Q: What does PET-OMat-S (machine-learned potential) give for trigonal Cs3SbAsBr9 (space group P3m1)?
A: The volume of the conventional unit cell is 552.9 Å³ and the number of formula units Z is 1.

Task: estimate the PBEsol result for orthorhombic WCrNi (space group Imma).
Answer: volume of the conventional unit cell (12 atoms) 147.0 Å³ and volume per atom 12.25 Å³

Task: estimate the HSEsol result for tetragonal Rb2AgPdBr6 (space group I4/mmm).
Answer: volume of the conventional unit cell (Z = 2) 585.2 Å³

Q: What does PET-OMAD-S (machine-learned potential) give for MgGeN2 (space group P3m1)?
A: The volume of the conventional unit cell is 47.94 Å³ and the number of atoms in the cell is 4.

Q: What does PBEsol give for tetragonal Ag2RaGeS4 (space group I-42m)?
A: The volume of the conventional unit cell is 376.0 Å³, the number of formula units Z is 2 and the volume per atom is 23.50 Å³.

Task: estimate the HISS result for trigonal TiV3C2 (space group P3m1).
Answer: volume of the conventional unit cell (Z = 1) 65.10 Å³

Q: What does PBE give for orthorhombic VSe2 (space group Pnnm)?
A: The volume of the conventional unit cell is 116.8 Å³ and the number of formula units Z is 2.

Q: What does PBEsol give for trigonal ordered Sc0.5In0.5N (space group P3m1)?
A: The volume of the conventional unit cell is 59.12 Å³, the number of atoms in the cell is 4 and the volume per atom is 14.78 Å³.